Calculated properties

[DFT-r2SCAN] Sr4GaTaO8 in Cmmm: shear modulus = 72.5 GPa, Young's modulus = 184 GPa, Poisson ratio = 0.27, density = 6.21 g/cm³, hydrostatic bulk modulus = 133 GPa, universal anisotropy index = 0.03